Computed values

Rh₄La₃Si₄ (I-43m) / r²SCAN / energy above hull (E_hull) 97 meV per atom / cohesive energy 5.74 eV/atom / DOS at E_F 0.89 per eV per atom / band value of the electronic specific heat coefficient 23.2 mJ/(mol K²) / ρ_calc 7.24 g cm⁻³